Simulation summary

Formula  Space group  Theory  Result
zincblende AlSb  -  PET-OMAD-S (machine-learned potential)  volume of the unit cell (Z = 4) 233.2 Å³
half-Heusler PtScSb  -  DFT (PBEsol)  volume of the unit cell (12 atoms) 250.8 Å³
monoclinic Zn₈Au₃  No. 12  r2SCAN meta-GGA  volume of the unit cell (22 atoms) 326.3 Å³
tetragonal MoAg  No. 129  DFT (PBEsol)  volume of the unit cell (4 atoms) 64.77 Å³; volume per atom 16.19 Å³
tetragonal CoLaPN  No. 129  r2SCAN meta-GGA  volume of the unit cell (8 atoms) 115.8 Å³
monoclinic Ga₅Zn₂Ag₁₂  No. 12  r2SCAN meta-GGA  volume of the unit cell 647.5 Å³; number of atoms in the cell 38
tetragonal Ta₂H  No. 141  DFT (PBEsol)  volume of the unit cell 299.4 Å³; number of formula units Z 8; volume per atom 12.47 Å³
cubic TiCoLu₂O₆  No. 225  PET-OMat-S (machine-learned potential)  volume of the unit cell 446.7 Å³; number of formula units Z 4; volume per atom 11.17 Å³
rhombohedral Hf₂MgN₂Se₂  No. 166  r2SCAN+rVV10  volume of the unit cell (hexagonal axes, 21 atoms) 338.7 Å³
LaCuSb2  P4/nmm  r2SCAN+rVV10  volume of the unit cell (8 atoms) 197.8 Å³
monoclinic HgMg₃Te₄  No. 6  r2SCAN meta-GGA  volume of the unit cell 273.8 Å³; number of atoms in the cell 8; volume per atom 34.23 Å³
monoclinic SnAl₆O₁₁  No. 12  r2SCAN meta-GGA  volume of the unit cell (Z = 8) 1456 Å³